First-principles data

V5As3 [Pnma] by DFT-r2SCAN => energy above hull (E_hull) 25 meV per atom, E_coh 4.57 eV atom⁻¹, density of states at the Fermi level 0.35 per eV per atom, band value of the electronic specific heat coefficient 6.64 mJ/(mol K²), ρ_calc 6.63 g/cm3
monoclinic NiRh2Ir3 intermetallic [No. 15] by DFT-r2SCAN => energy above hull (E_hull) 38 meV per atom, E_coh 6.14 eV atom⁻¹, density of states at the Fermi level 1.16 per eV per atom, band value of the electronic specific heat coefficient 16.38 mJ/(mol K²), ρ_calc 17.17 g/cm3, DFT+SOC formation energy 0.000 eV atom⁻¹
tetragonal La4ZnGa3 intermetallic [No. 139] by DFT-r2SCAN => energy above hull (E_hull) 50 meV per atom, E_coh 3.77 eV atom⁻¹, density of states at the Fermi level 0.87 per eV per atom, band value of the electronic specific heat coefficient 16.32 mJ/(mol K²), ρ_calc 6.42 g/cm3
Pd3Ag2Au [P21/m] by DFT-r2SCAN => energy above hull (E_hull) 8 meV per atom, E_coh 3.66 eV atom⁻¹, density of states at the Fermi level 0.52 per eV per atom, band value of the electronic specific heat coefficient 7.38 mJ/(mol K²), ρ_calc 12.62 g/cm3, DFT+SOC formation energy -0.089 eV atom⁻¹
trigonal calcium nickel boride CaNi6B4 [No. 164] by DFT-r2SCAN => energy above hull (E_hull) 89 meV per atom, E_coh 5.27 eV atom⁻¹, density of states at the Fermi level 0.52 per eV per atom, band value of the electronic specific heat coefficient 13.4 mJ/(mol K²), ρ_calc 5.62 g/cm3
tetragonal FeRhAl2 intermetallic [No. 123] by DFT-r2SCAN => energy above hull (E_hull) 35 meV per atom, E_coh 4.99 eV atom⁻¹, density of states at the Fermi level 0.17 per eV per atom, band value of the electronic specific heat coefficient 1.64 mJ/(mol K²), ρ_calc 6.83 g/cm3
monoclinic lanthanum tin bismuth telluride La4SnBiTe2 [No. 10] by r²SCAN+rVV10 => energy above hull (E_hull) 7 meV per atom, E_coh 5.02 eV atom⁻¹, density of states at the Fermi level 0.31 per eV per atom, band value of the electronic specific heat coefficient 5.76 mJ/(mol K²), ρ_calc 6.74 g/cm3, DFT+SOC formation energy -1.520 eV atom⁻¹
WMoCo8Al2 [P3m1] by PBEsol+DMFT => Sommerfeld constant 57.76 mJ/(mol K²)